Computed values

Compound, Symmetry, System, Theory, Remark, Specific surface energy [J/m^2]
Pd5Zr(110) slab, "Cmmm, #65", "terminated by half a layer of Pd, with Pd, Pd and Zr beneath", DFT (r2SCAN), -, 1.9
Heusler AlNi2Hf(110) slab, "Fm-3m, #225", 8.5 Å film, DFT (r2SCAN), doubtful: it includes the strain energy of another functional's geometry, 1.9